Calculated properties

r2SCAN predicts that the 99Ru Mössbauer spectrum of Zr6MnRu5 (Immm) has a mean isomer shift δ with respect to metallic ruthenium of -0.02 mm/s.

r2SCAN predicts that ruthenium-99 Mössbauer spectra of Nb$_4$MnRu$_3$ (P4/mmm, tetragonal) has a mean isomer shift δ with respect to metallic ruthenium of 0.05 mm/s.